Computed values

| formula | symmetry | case | functional | remark | result | measured |
|---|---|---|---|---|---|---|
| Cm$_{2}$PoS$_{2}$ | P$\bar{3}$m1, trigonal | - | r2SCAN+rVV10 | - | mean Bader basin volume (Cm) 21.0 Å³; mean Bader basin volume (Po) 44.0 Å³; mean Bader basin volume (S) 27.9 Å³ | - |
| PSbSr$_{3}$ | Pnma, orthorhombic | - | r2SCAN+rVV10 | without LO-TO splitting | highest zone-center phonon frequency 272 cm-1 | - |
| KY2Bi20Cu12O24Se10 | P4mm | (001) surface | RPBE | - | adsorption energy of O by RPBE 0.56 eV; adsorption energy of CO by RPBE -0.80 eV; adsorption energy of O less that of CO by RPBE 1.36 eV | - |
| copper scandium aluminum chloride (Cu2ScAlCl8) | #5 | - | PET-OMat-S (machine-learned potential) | - | formation energy -1.51 eV/atom | - |
| C49 ZrSi$_{2}$(010)/cubic Pd$_{3}$Sn(100) | - | - | r2SCAN+rVV10 | - | work of separation 4.43 J/m²; shortest distance across 2.31 Å; contact potential -0.63 eV | - |
| amorphous Sb$_{25}$Te$_{75}$ (at.%) | - | - | a learned potential | - | density 6.076 g/cm³; number density 29.009 atoms/nm³; mean coordination 3.124 | - |
| BeSe | P42/mnm | holes | HSE06+SOC | - | Seebeck coefficient at 900 K (doping 1e+18 per cm³) 662 μV/K; Seebeck coefficient at 900 K (doping 1e+19 per cm³) 464 μV/K; Seebeck coefficient at 900 K (doping 1e+20 per cm³) 273 μV/K; Seebeck coefficient at 900 K (doping 1e+21 per cm³) 118 μV/K | - |
| Ag$_{2}$AlZn | Imm2, orthorhombic | - | r2SCAN meta-GGA | - | plasma frequency 7.50 eV; rms Fermi velocity 13.7 ×10⁵ m/s; resistivity times mean free path 12.4 ×10⁻¹⁶ Ω m²; lowest plasma frequency 7.15 eV; highest plasma frequency 8.08 eV; resistivity times mean free path along best axis 10.9 ×10⁻¹⁶ Ω m² | - |
| AgInSSe (010) surface | Cc, monoclinic | terminated by InSeS over Ag, from the bulk band edges | HSE06 hybrid DFT | - | surface electron affinity 4.94 eV | - |
| PSc$_{5}$Sn$_{3}$ | P6$_{3}$/mcm, hexagonal | - | r2SCAN meta-GGA | - | theoretical band gap 0.00 eV | - |
| CeCs$_{3}$Te$_{6}$Y$_{2}$ | C2/m, monoclinic | - | r2SCAN+rVV10 | - | energy above hull 3 meV/atom; cohesive energy 4.20 eV/atom; density 5.13 g/cm³; formation energy with spin-orbit coupling -1.664 eV/atom | - |
| Bi$_{2}$OSr$_{4}$ | P2$_{1}$/m, monoclinic | holes in the valence band | r2SCAN+SOC | The undoped crystal's own electrons and holes change the coefficient by 10 μV/K or more up to 10¹⁹ per cm³ at 600 K and up to 10²⁰ at 900 K, and the second set's often at heavier doping and lower temperature too. Those values, of which some even have their sign reversed, hang on the gap, and on giving electrons and holes the same relaxation time. r2SCAN usually makes a gap too narrow. HSE06 gives these bands a gap of 0.14 eV | highest power factor over relaxation time (with a coefficient of at least 100 microvolt per K, 300 K) 3.1 ×10¹⁰ W/(m K² s) | - |
| Ag$_{6}$F$_{12}$Th | R$\bar{3}$, rhombohedral | - | r2SCAN meta-GGA | - | states at the Fermi level per eV per atom of its element (Ag 4d) 1.17; states at the Fermi level per eV per atom of its element (Th 6d) 0.025; states at the Fermi level per eV per atom of its element (Th 5f) 0.019; states at the Fermi level per eV per atom of its element (F 2p) 0.24 | - |
| N$_{3}$PTi | Amm2, orthorhombic | absolute temperature 600 K | r2SCAN meta-GGA | - | frequency below which heat is carried in 100 nm grains (50%) 186 cm-1; frequency below which heat is carried in 100 nm grains (90%) 550 cm-1 | - |
| zinc-blende CdSe | F-43m | - | HSE06+D3 | - | formation energy -0.69 eV/atom | CdSe (hexagonal, P63mc): formation enthalpy -144.8 kJ/mol (298 K) |
| Ba$_{2}$MgP$_{2}$ | Ibam, orthorhombic | - | r2SCAN+rVV10 | - | volume 29.7 Å³/atom | - |
| CuF$_{3}$ | Im$\bar{3}$, cubic | - | HSE06 hybrid DFT | - | theoretical band gap 3.67 eV | - |
| BiCd2O2(AsO4) | Cmc21 | (130) surface, ending in CdO over O, from the bulk band edges | HSE06 hybrid DFT | - | surface electron affinity 3.13 eV | - |
| AgGaGeSe$_{4}$ | I$\bar{4}$, tetragonal | - | r2SCAN+rVV10 | - | rms displacement along one axis at 0 K (Ag) 0.052 Å; rms displacement along one axis at 0 K (Ga) 0.045 Å; rms displacement along one axis at 0 K (Ge) 0.043 Å; rms displacement along one axis at 0 K (Se) 0.046 Å | - |
| La4Sb3N2 | C2/m | - | r2SCAN+rVV10 | - | interband ε2 (3 eV) 8.0; interband ε2 (5 eV) 8.1 | - |
| Mn2TeS6 | C2/m | - | HSE06 hybrid DFT | - | theoretical band gap 0.23 eV | - |
| cubic InP(110)/monoclinic Al$_{2}$O$_{3}$(100) stack | - | - | r2SCAN+rVV10 with HSE06 band edges | - | valence offset (film less substrate) 2.29 eV; conduction offset (film less substrate) -2.96 eV | - |
| C$_{2}$GaInLu$_{2}$O$_{2}$ | P3m1, trigonal | - | DD-r2SCANH | - | theoretical smallest direct gap 2.183 eV | - |
| B$_{8}$EuH$_{4}$O$_{15}$ | P2$_{1}$, monoclinic | - | r2SCAN meta-GGA | - | net magnetic moment 0.25 μB/atom | - |
| In$_{2}$MgN$_{4}$Zr | I$\bar{4}$2m, tetragonal | - | DFT (PBEsol) | - | static dielectric constant 11.9 | - |
| Ge | - | aluminum–arsenic complex (AlGe–AsGe) | r2SCAN meta-GGA | - | lowest energy found relative to the nearest pair (charge 0, 4.01 Å apart) 0.36 eV; lowest energy found relative to the nearest pair (charge 0, 4.71 Å apart) 0.41 eV; lowest energy found relative to the nearest pair (charge 0, 5.68 Å apart) 0.43 eV | - |
| Ir$_{5}$MnRu$_{2}$ | I4/mmm, tetragonal | - | r2SCAN+SOC | - | orbital moments (spins along c, Mn) 0.070 μB; orbital moments (spins along a, Mn) 0.081 μB; orbital moments (spins along a, Ru) -0.013 μB | - |
| AgTeSe4 | P2/c | - | r2SCAN+rVV10 | - | electrons per atom (filled shells, Ag 4d) 9.8; band centre from the Fermi level (filled shells, Ag 4d) -3.75 eV; electrons per atom (filled shells, Te 5s) 2.0; band centre from the Fermi level (filled shells, Te 5s) -11.25 eV; electrons per atom (filled shells, Te 5p) 3.6; band centre from the Fermi level (filled shells, Te 5p) -3.51 eV | - |
| AlCTi$_{2}$ | R$\bar{3}$m, rhombohedral | - | DFT-LDA | without LO-TO splitting | highest zone-center phonon frequency 679 cm-1 | - |
| PRuSb | Pmn2$_{1}$, orthorhombic | - | DFT-LDA | doubtful: it includes the strain energy of another functional's geometry | formation energy -0.43 eV/atom | - |
| CaCu$_{3}$Sc$_{2}$ | P4/mmm, tetragonal | - | r2SCAN meta-GGA | - | formation energy -0.18 eV/atom | - |
| Al$_{2}$GaPt$_{9}$ | P4/mmm, tetragonal | - | r2SCAN meta-GGA | - | quadrupole coupling size (Al) 0.342 MHz; highest NQR line (Al) 0.102 MHz | - |